{"compound": "YMg3Pt12", "space_group": "P4/mmm", "method": "DFT-r2SCAN", "interband contribution to ε2 at 0.5 eV": 68, "interband contribution to ε2 at 0.75 eV": 38, "interband contribution to ε2 at 1 eV": 34, "interband contribution to ε2 at 1.25 eV": 28, "interband contribution to ε2 at 1.5 eV": 26, "interband contribution to ε2 at 2 eV": 25}
{"compound": "CsYCr2O8", "space_group": "P-3m1", "method": "DFT-r2SCAN", "calculated direct band gap [eV]": 2.92}
{"compound": "Ti4AlSnN2", "space_group": "P-6m2", "method": "DFT-r2SCAN", "bare intraband plasma frequency ħω_p [eV]": 3.96, "smallest principal value of unscreened ħω_p [eV]": 2.56, "lowest plasmon excitation energy [eV]": 15.01, "solar absorptance αs (opaque) [%]": 44, "light transmittance τv of a 10 nm layer [%]": 22, "spectral width of the hyperbolic regime [eV]": 0.00}
{"compound": "Ca2IrB10", "space_group": "Pbam", "method": "DFT-r2SCAN", "worst-axis ρ0λ [×10⁻¹⁶ Ω m²]": 41.8}